Computed values

Y4Te7 (P-42m) was studied in r²SCAN+rVV10, where its cell volume (11 atoms) equals 329.4 Å³.
baddeleyite-type HfO2 was studied in PET-OMAD-S (machine-learned potential), where its cell volume equals 135.9 Å³ and its number of formula units Z equals 4.
Within r²SCAN+rVV10, ZrIn31Sn16S16 (P2) is found to have a cell volume (64 atoms) of 1944 Å³.
PbO (P63/mmc) was studied in vdW-DF3-opt2, where its cell volume (4 atoms) equals 70.61 Å³.
Cu2GeTe3 (Imm2) was studied in r²SCAN+rVV10, where its cell volume (12 atoms) equals 316.6 Å³.
Within PET-OMat-S+D3(BJ) (machine-learned potential), orthorhombic Sb2Se3 (Pnma) is found to have a cell volume of 528.1 Å³, a number of atoms in the cell of 20 and a volume per atom of 26.41 Å³.
Within PET-MAD-S 1.6 (machine-learned potential), Zr2Cu2GeSiSb2 (P-4m2) is found to have a cell volume of 147.9 Å³ and a number of atoms in the cell of 8.
Within DFT-r2SCAN, LaPdAl4 (Cmcm) is found to have a cell volume of 468.0 Å³ and a number of formula units Z of 4.
Within DFT-PBEsol, Pd2IrNiGe2 (P-6m2) is found to have a cell volume of 83.31 Å³ and a number of atoms in the cell of 6.
Ba2Au3Sb3O8 (R32) was studied in MACE-MPA-0 (machine-learned potential), where its cell volume (hexagonal axes, Z = 3) equals 812.8 Å³.
Within SevenNet-l3i5 (machine-learned potential), antiperovskite La3AlC is found to have a cell volume of 141.1 Å³ and a number of formula units Z of 1.
Within DFT-r2SCAN, SrIrPt (Imma) is found to have a cell volume (Z = 4) of 232.7 Å³ and a volume per atom of 19.39 Å³.